Computed values

Compound	Symmetry	System	Theory	Remark	Highest-frequency Γ mode without LO–TO splitting [cm⁻¹]
NbNi2Si2	I4/mmm, no. 139	-	PBEsol	without LO-TO splitting	553
Cs2CoH4	I4/mmm	-	SevenNet-0 (machine-learned potential)	without LO-TO splitting	1788
RuW2AlN4	P3m1	-	PBEsol	without LO-TO splitting	798
In2SbBi	I-42d, no. 122	-	MACE-MPA-0 (machine-learned potential)	without LO-TO splitting	167
Ti3MoIn2	Cmmm, no. 65	-	SevenNet-l3i5 (machine-learned potential)	doubtful: it relaxed to a cell whose proportions differ from the given one's by over 8%; without LO-TO splitting	234
SrMgZn	P4/nmm	-	PBEsol	without LO-TO splitting	229
CsKWO2F4	Cm, no. 8	+3% (001) biaxial strain, out-of-plane dimension fixed	PBEsol	without LO-TO splitting	863
CoNiCuSn2	P3m1, no. 156	-	CHGNet 0.3.0 (machine-learned potential)	without LO-TO splitting	211